Sr2BiGaO6 (I4/m) by r2SCAN -> magnitude of the Bi quadrupole coupling constant 5.41 MHz, Bi NQR frequency ν_NQR (highest line) 0.902 MHz, Ga-site V_zz 2.99 ×10²¹ V/m², Ga quadrupolar asymmetry parameter η_Q 0.00, magnitude of the Ga quadrupole coupling constant 12.4 MHz, Ga NQR frequency ν_NQR (highest line) 6.19 MHz
SrNiBi3 (Pmn21) by r2SCAN+rVV10 -> magnitude of the Ni quadrupole coupling constant 11.5 MHz, Ni NQR frequency ν_NQR (highest line) 5.73 MHz
Zr2Ta2Rh (I4/mmm) by r2SCAN -> magnitude of the Ta quadrupole coupling constant 1577 MHz, Ta NQR frequency ν_NQR (highest line) 338 MHz, Rh-site V_zz -6.72 ×10²¹ V/m², Rh quadrupolar asymmetry parameter η_Q 0.00
SrCo2Al9 (P6/mmm) by r2SCAN -> magnitude of the Co quadrupole coupling constant 27.6 MHz, Co NQR frequency ν_NQR (highest line) 5.92 MHz
Cu2Au8Zn (C2/m) by r2SCAN -> magnitude of the Zn quadrupole coupling constant 6.72 MHz, Zn NQR frequency ν_NQR (highest line) 1.95 MHz
CsKThBr6 (P-31c) by r2SCAN+rVV10 -> magnitude of the K quadrupole coupling constant 0.830 MHz, K NQR frequency ν_NQR (highest line) 0.415 MHz, Th-site V_zz -0.25 ×10²¹ V/m², Th quadrupolar asymmetry parameter η_Q 0.00, magnitude of the Th quadrupole coupling constant 18.8 MHz, Th NQR frequency ν_NQR (highest line) 5.63 MHz
Rb2CmNb2O7 (Cmcm) by r2SCAN -> magnitude of the Nb quadrupole coupling constant 25.1 MHz, Nb NQR frequency ν_NQR (highest line) 4.13 MHz
Sc4Ni2CuAg (R-3m) by r2SCAN -> magnitude of the Cu quadrupole coupling constant 3.80 MHz, Cu NQR frequency ν_NQR (highest line) 1.90 MHz, Ag-site V_zz -1.55 ×10²¹ V/m², Ag quadrupolar asymmetry parameter η_Q 0.00
Ba4As2Cl (R-3m) by r2SCAN+rVV10 -> magnitude of the Cl quadrupole coupling constant 3.44 MHz, Cl NQR frequency ν_NQR (highest line) 1.72 MHz
Fe2SnSb2 (C2/c) by r2SCAN -> magnitude of the Sb quadrupole coupling constant 298 MHz, Sb NQR frequency ν_NQR (highest line) 88.6 MHz
Sr2Ag3In4Ge (P-4m2) by r2SCAN -> magnitude of the Ge quadrupole coupling constant 30.1 MHz, Ge NQR frequency ν_NQR (highest line) 5.02 MHz
MgAlGe (Pnma) by r2SCAN -> magnitude of the Al quadrupole coupling constant 1.74 MHz, Al NQR frequency ν_NQR (highest line) 0.523 MHz, Ge-site V_zz 3.98 ×10²¹ V/m², Ge quadrupolar asymmetry parameter η_Q 0.36, magnitude of the Ge quadrupole coupling constant 18.9 MHz, Ge NQR frequency ν_NQR (highest line) 3.11 MHz
Ca3CuZn (C2/m) by r2SCAN -> magnitude of the Zn quadrupole coupling constant 4.24 MHz, Zn NQR frequency ν_NQR (highest line) 1.21 MHz
TaCrPt2 (P4/mmm) by r2SCAN -> magnitude of the Cr quadrupole coupling constant 4.37 MHz, Cr NQR frequency ν_NQR (highest line) 2.18 MHz
GdNiZn (P-62m) by r2SCAN -> magnitude of the Zn quadrupole coupling constant 5.14 MHz, Zn NQR frequency ν_NQR (highest line) 1.38 MHz
K2TiTe2S (C2/c) by r2SCAN+rVV10 -> magnitude of the S quadrupole coupling constant 3.04 MHz, S NQR frequency ν_NQR (highest line) 1.62 MHz